Q: What does r2SCAN meta-GGA give for AlFe2Mn in #107?
A: The Fermi-level DOS projected onto Fe 3d orbitals (per eV per Fe atom) is 0.85, the Fermi-level DOS projected onto Mn 3d orbitals (per eV per Mn atom) is 0.65 and the Fermi-level DOS projected onto Al 3p orbitals (per eV per Al atom) is 0.28.

Task: estimate the r²SCAN+U result for FeO6OsSr in #149.
Answer: Fermi-level DOS projected onto Sr 4d orbitals (per eV per Sr atom) 0.035, Fermi-level DOS projected onto Fe 3d orbitals (per eV per Fe atom) 0.21, Fermi-level DOS projected onto Os 5d orbitals (per eV per Os atom) 1.00 and Fermi-level DOS projected onto O 2p orbitals (per eV per O atom) 0.15

Task: estimate the r2SCAN meta-GGA result for Ca8InAl2 in Immm.
Answer: Fermi-level DOS projected onto Ca 3d orbitals (per eV per Ca atom) 0.34, Fermi-level DOS projected onto In 5s orbitals (per eV per In atom) 0.004, Fermi-level DOS projected onto In 5p orbitals (per eV per In atom) 0.21 and Fermi-level DOS projected onto Al 3p orbitals (per eV per Al atom) 0.15

Task: estimate the r2SCAN meta-GGA result for As6NiRh in #12.
Answer: Fermi-level DOS projected onto Ni 3d orbitals (per eV per Ni atom) 0.83, Fermi-level DOS projected onto Rh 4d orbitals (per eV per Rh atom) 0.39, Fermi-level DOS projected onto As 4s orbitals (per eV per As atom) 0.068 and Fermi-level DOS projected onto As 4p orbitals (per eV per As atom) 0.22

Q: What does r2SCAN meta-GGA give for AgCs3F9Hg2 in #164?
A: The Fermi-level DOS projected onto Ag 4d orbitals (per eV per Ag atom) is 1.01, the Fermi-level DOS projected onto Hg 5d orbitals (per eV per Hg atom) is 0.077 and the Fermi-level DOS projected onto F 2p orbitals (per eV per F atom) is 0.097.

Q: What does r²SCAN+rVV10 give for BiSb2Te4 in #166?
A: The Fermi-level DOS projected onto Bi 6s orbitals (per eV per Bi atom) is 0.003, the Fermi-level DOS projected onto Bi 6p orbitals (per eV per Bi atom) is 0.88, the Fermi-level DOS projected onto Sb 5s orbitals (per eV per Sb atom) is 0.027, the Fermi-level DOS projected onto Sb 5p orbitals (per eV per Sb atom) is 0.64, the Fermi-level DOS projected onto Te 5s orbitals (per eV per Te atom) is 0.055 and the Fermi-level DOS projected onto Te 5p orbitals (per eV per Te atom) is 0.22.

Task: estimate the r2SCAN meta-GGA result for MnNbTi3 in #12.
Answer: Fermi-level DOS projected onto Ti 3d orbitals (per eV per Ti atom) 0.96, Fermi-level DOS projected onto Nb 4d orbitals (per eV per Nb atom) 1.01 and Fermi-level DOS projected onto Mn 3d orbitals (per eV per Mn atom) 0.41

Task: estimate the r²SCAN+rVV10 result for Se6TaZr2 in #12.
Answer: Fermi-level DOS projected onto Zr 4d orbitals (per eV per Zr atom) 0.50, Fermi-level DOS projected onto Ta 5d orbitals (per eV per Ta atom) 1.00 and Fermi-level DOS projected onto Se 4p orbitals (per eV per Se atom) 0.11